r2SCAN+rVV10 run on LaVO4(001)/HgCdO2(100) interface finished: work of separation = 0.99 J/m², shortest distance across = 2.23 Å, interface dipole = 0.70 eV
r2SCAN+rVV10 run on Pd2Ge(10-10)/Sc5Si3(10-11) interface finished: work of separation = 3.56 J/m², shortest distance across = 2.40 Å, contact potential = 1.23 eV
DFT-HSE06 run on HfGe2O6 (C2/c), (110) surface, ending in O over O and Hf, from the bulk band edges finished: surface ionization energy = 8.44 eV
DFT-HSE06 run on Ba8P5H (I-4, #82) finished: calculated band gap = 1.91 eV